Calculated properties

At the MACE-MPA-0 (machine-learned potential) level, Na3Cl2Br [P-6m2] shows a cell volume V of 150.5 Å³ and a number of atoms in the cell of 6.

At the DFT-r2SCAN level, monoclinic LiScCl3 [#15] shows a cell volume V of 845.6 Å³ and a number of formula units Z of 8.